Computed values

Compound	Symmetry	Theory	Remark	Total magnetic moment [μB/formula unit]
orthorhombic Ba2Ta2O7 (barium tantalum oxide)	Cmcm, no. 63	r²SCAN+rVV10	-	0.00
BiPa2S6	C2/m	r²SCAN+rVV10	the magnetic order is undecided	1.00